crystal & symmetry & case & method & remark & Seebeck coefficient at 600 K (doping 1e+18 per cm³) [μV/K] & Seebeck coefficient at 600 K (doping 1e+19 per cm³) [μV/K] & Seebeck coefficient at 600 K (doping 1e+20 per cm³) [μV/K] & Seebeck coefficient at 600 K (doping 1e+21 per cm³) [μV/K] \\
\hline
tetragonal Ga$_2$SbP & I$\bar{4}$2d, No. 122 & hole transport & HSE06+SOC & - & 535 & 342 & 177 & 71 \\
C14H6AgN7O3 & Cm & holes & HSE06+SOC & - & 710 & 512 & 312 & 94 \\
orthorhombic BaLaAuTe$_2$S & Cmcm, No. 63 & electron carriers & r2SCAN+SOC & The undoped crystal's own electrons and holes change the coefficient by 10 μV/K or more up to 10¹⁸ per cm³ at 900 K, and the second set's often at heavier doping and lower temperature too. Those values hang on the gap, and on giving electrons and holes the same relaxation time. r2SCAN usually makes a gap too narrow & -554 & -359 & -184 & -61 \\
cubic Li$_4$(BH$_4$)(NH$_2$)$_3$ & I2$_1$3, No. 199 & hole transport & HSE06+SOC & The holes are so heavy that they may hop rather than move in bands, which the calculation assumes & 815 & 617 & 419 & 223 \\
monoclinic yttrium metaphosphate (YP$_3$O$_9$) & Cc, No. 9 & hole transport & HSE06+SOC & The holes are so heavy that they may hop rather than move in bands, which the calculation assumes & 782 & 584 & 385 & 184 \\
triclinic rhenium ditelluride (ReTe$_2$) & P$\bar{1}$, No. 2 & electron carriers & HSE06+SOC & - & -662 & -483 & -288 & -110 \\
orthorhombic barium metatantalate (BaTa$_2$O$_6$) & Pmma, No. 51 & electron carriers & r2SCAN+SOC & - & -623 & -425 & -230 & -68 \\
monoclinic indium vanadate & C2/m, No. 12 & electron carriers & r2SCAN+SOC & - & -730 & -532 & -333 & -133 \\
triclinic SrRh$_2$(P$_2$O$_7$)$_2$ & P$\bar{1}$, No. 2 & hole transport & HSE06+SOC & - & 738 & 539 & 341 & 145 \\
hexagonal W$_3$MoSe$_8$ & P$\bar{6}$m2, No. 187 & electron carriers & HSE06+SOC & - & -644 & -446 & -254 & -96 \\
2H-CuScO2 & P63/mmc & holes & HSE06+SOC & - & 852 & 654 & 455 & 256 \\
monoclinic magnesium metaborate (MgB$_2$O$_4$) & C2/c, No. 15 & hole transport & r2SCAN+SOC & - & 833 & 634 & 436 & 237 \\
CsBr3 & Pnma & electrons & HSE06+SOC & The electrons are so heavy that they may hop rather than move in bands, which the calculation assumes & -786 & -587 & -389 & -188 \\
Sr5Sb3F & I4/mcm & holes & r2SCAN+SOC & The undoped crystal's own electrons and holes change the coefficient by 10 μV/K or more up to 10¹⁸ per cm³ at 900 K, and the second set's often at heavier doping and lower temperature too. Those values hang on the gap, and on giving electrons and holes the same relaxation time. r2SCAN usually makes a gap too narrow. HSE06 gives these bands a gap of 0.99 eV & 486 & 293 & 136 & 49 \\
triclinic BaAg$_2$TiSe$_3$S & P1, No. 1 & electron carriers & HSE06+SOC & - & -700 & -502 & -308 & -142 \\
orthorhombic Y$_3$NbO$_7$ & C222$_1$, No. 20 & hole transport & HSE06+SOC & - & 690 & 493 & 299 & 135 \\